Simulation summary

SrIr6SiSb3 (P-6m2), 193Ir Mössbauer spectrum by DFT-r2SCAN -> average Mössbauer isomer shift (IS) referenced to iridium metal -1.41 mm/s
La2MgIr3As4 (lanthanum magnesium iridium arsenide) (P-4m2, no. 115), 193Ir Mössbauer spectrum by DFT-r2SCAN -> average Mössbauer isomer shift (IS) referenced to iridium metal -0.31 mm/s
Y2TiIr4P3 (yttrium titanium iridium phosphide) (P-4m2, no. 115), 193Ir Mössbauer spectrum by DFT-r2SCAN -> average Mössbauer isomer shift (IS) referenced to iridium metal 0.08 mm/s
intermetallic Sc11Ir4 (Fm-3m, no. 225), 193Ir Mössbauer spectrum by DFT-r2SCAN -> average Mössbauer isomer shift (IS) referenced to iridium metal 2.00 mm/s
intermetallic Mg3VIr4 (P4/mmm, no. 123), 193Ir Mössbauer spectrum by DFT-r2SCAN -> average Mössbauer isomer shift (IS) referenced to iridium metal 0.20 mm/s
intermetallic VRu2Ir (P1, no. 1), 193Ir Mössbauer spectrum by DFT-r2SCAN -> average Mössbauer isomer shift (IS) referenced to iridium metal 1.26 mm/s
CrIr5P (P4/mmm), 193Ir Mössbauer spectrum by DFT-r2SCAN -> average Mössbauer isomer shift (IS) referenced to iridium metal 0.05 mm/s
Mg2Ir5InB2 (P4/mbm), 193Ir Mössbauer spectrum by DFT-r2SCAN -> average Mössbauer isomer shift (IS) referenced to iridium metal -0.62 mm/s